Calculations on orthorhombic perovskite BTO with RPBE yield a volume of the unit cell (10 atoms) of 140.3 Å³.

Calculations on MgZrNi2Bi2 (space group I-42d, #122) with r²SCAN yield a volume of the conventional unit cell (Z = 4) of 480.9 Å³.

Calculations on HfNb2Se6 (space group C2/m, #12) with rVV10 yield a unit-cell volume (Z = 2) of 424.8 Å³ and a volume per atom of 23.60 Å³.

With PBE+U, we obtain for Rb4CdCo3F12 (space group P1, #1) a unit cell volume of 334.2 Å³, a number of formula units Z of 1 and a volume per atom of 16.71 Å³.

With GGA-PBEsol, we obtain for Cd3PbSe4 (space group Pm-3m, #221) a cell volume V of 190.7 Å³, a number of formula units Z of 1 and a volume per atom of 23.84 Å³.

With PET-MAD-S 1.6 (machine-learned potential), we obtain for BeCdSeTe (space group Pmm2, #25) a unit-cell volume of 101.5 Å³ and a number of formula units Z of 1.

Calculations on hcp vanadium with PET-MAD-S 1.6 (machine-learned potential) yield a volume of the conventional unit cell (2 atoms) of 27.37 Å³.

Calculations on In3GaSe4 (space group P3m1, #156) with PBE+D3(BJ) yield a unit cell volume of 225.7 Å³ and a number of formula units Z of 1.

Calculations on Sc6InN7 (space group C2/m, #12) with r2SCAN+rVV10 yield a volume of the conventional unit cell of 321.7 Å³ and a number of atoms in the cell of 28.

With GGA-PBEsol, we obtain for rubidium (Rb) (space group I4_1/amd, #141) a unit cell volume of 361.4 Å³ and a number of atoms in the cell of 4.

Calculations on Co5Li (space group P4/mmm, #123) with HSEsol yield a unit-cell volume (6 atoms) of 67.73 Å³.

Calculations on Sr6Ga3O (space group Cmc21) with r²SCAN yield a volume of the conventional unit cell (Z = 4) of 1397 Å³ and a volume per atom of 34.93 Å³.

Calculations on BaSr2Zn (space group P4/mmm, #123) with r²SCAN yield a volume of the conventional unit cell of 175.6 Å³, a number of formula units Z of 1 and a volume per atom of 43.91 Å³.

With r²SCAN, we obtain for Y4Pd12In (space group Im-3m) a volume of the conventional unit cell of 612.7 Å³, a number of formula units Z of 2 and a volume per atom of 18.02 Å³.

With r2SCAN+rVV10, we obtain for α-niobium oxyphosphate a volume of the conventional unit cell (14 atoms) of 164.9 Å³ and a volume per atom of 11.78 Å³.

With GGA-PBEsol, we obtain for La3YTi4O12 (space group Im-3m, #229) a unit-cell volume (40 atoms) of 471.0 Å³ and a volume per atom of 11.78 Å³.

With GGA-PBEsol, we obtain for Ta8B3P (space group P422, #89) a unit cell volume (12 atoms) of 166.2 Å³ and a volume per atom of 13.85 Å³.

Calculations on defect chalcopyrite cadmium thiogallate with PET-OMAD-S (machine-learned potential) yield a volume of the conventional unit cell of 310.8 Å³ and a number of atoms in the cell of 14.

With r2SCAN+rVV10, we obtain for Co3S4 (space group Fd-3m) a volume of the conventional unit cell (Z = 8) of 832.2 Å³.

With DFT-LDA, we obtain for Sr2Se3 (space group P-1, #2) a conventional cell volume of 139.8 Å³, a number of formula units Z of 1 and a volume per atom of 27.96 Å³.

Calculations on TlHf2Te4 (space group P-3m1, #164) with r2SCAN+rVV10 yield a unit cell volume (7 atoms) of 212.8 Å³ and a volume per atom of 30.40 Å³.

Calculations on GaAl2As3 (space group Imm2, #44) with GGA-PBE yield a cell volume of 284.4 Å³ and a number of atoms in the cell of 12.

With SevenNet-l3i5+D3(BJ) (machine-learned potential), we obtain for yttrium tantalate (YTaO4) (space group P-4m2, #115) a unit cell volume (Z = 1) of 68.06 Å³.

Calculations on WMo3S8 (space group P-6m2) with GFN1-xTB (tight binding) (remark: doubtful: it relaxed to a cell whose proportions differ from the given one's by over 8%) yield a volume of the conventional unit cell of 210.7 Å³, a number of formula units Z of 1 and a volume per atom of 17.56 Å³.

With PET-OMat-S (machine-learned potential), we obtain for Pd4Fe3Pt5Co4Ni4 (space group I4mm, #107) a cell volume V (40 atoms) of 527.2 Å³.

With HSEsol, we obtain for Hf2WPt (space group Cmmm) a volume of the unit cell of 141.9 Å³ and a number of formula units Z of 2.

Calculations on NbV2O6 (space group P1, #1) with r²SCAN yield a volume of the unit cell of 102.4 Å³, a number of formula units Z of 1 and a volume per atom of 11.38 Å³.

Calculations on NaMg4Os2H13 (space group P6_3/mmc, #194) with r²SCAN yield a unit cell volume (40 atoms) of 366.8 Å³.

Calculations on Ca16Zr15MoO48 (space group P-1) with r2SCAN0 yield a volume of the unit cell of 1014 Å³, a number of formula units Z of 1 and a volume per atom of 12.67 Å³.

Calculations on LuNbO4 (space group P4/nbm) with GGA-PBEsol yield a cell volume V of 138.2 Å³ and a number of atoms in the cell of 12.

With HSE, we obtain for TaAl2 (space group P6_422, #181) a cell volume V (Z = 3) of 150.2 Å³.

With r²SCAN, we obtain for Ti3B2O (space group Immm, #71) a cell volume (12 atoms) of 129.0 Å³ and a volume per atom of 10.75 Å³.